Computed values

trigonal Pt-Ag compound Pt5Ag7 (P-3m1) by r2SCAN+rVV10 → mass density 15.02 g cm⁻³, E_hull (compound itself excluded from the hull) 2 meV/atom, cohesive energy E_c 4.43 eV per atom, D(E_F) 0.37 per eV per atom
La3Co4Si4 (Immm) by r2SCAN meta-GGA → nearest-neighbour Co–Si distance 2.33 Å, nearest-neighbour La–Co distance 3.07 Å